La2MnNi3Sb4 (No. 115) was studied in r²SCAN, where its net magnetic moment μ equals 0.0 μ_B/atom.